DFT results

Calculations on Fe10 Ge2 Y1 [Immm] (compare: mixture) with LDA yield a band gap calculated within the local density approximation of 0.00 eV.